Computed values

1. hexagonal MgB2(0001) deposited on hexagonal Ru(0001): r2SCAN+rVV10 work of separation 5.54 J/m², shortest distance across 2.06 Å, contact potential 0.645 eV
2. Pb(001) on a rhombohedral MoB2-structured MoB2(01−12) substrate: r2SCAN+rVV10 work of separation 1.93 J/m², work of adhesion (at most twice the metal's surface energy) 0.93 J/m², contact angle 0 degrees, spacing 2.03 Å
3. fcc Cu(111) deposited on orthorhombic LaAsTe(101): r2SCAN+rVV10 (remark: this method failed a lab check: work of separation) work of separation 1.15 J/m²
4. tetragonal Sn(101) deposited on A15 Nb3Au(110): r2SCAN+rVV10 work of separation 3.34 J/m², shortest distance across 2.81 Å, contact potential 0.327 eV